| Compound | Space group | Functional | Spin splitting between the valence band edges [eV] | CBM offset between the two spin channels [eV] |
|---|---|---|---|---|
| hexagonal Cm(BF4)3 | P63/m | DFT (r2SCAN) | 0.96 | 2.86 |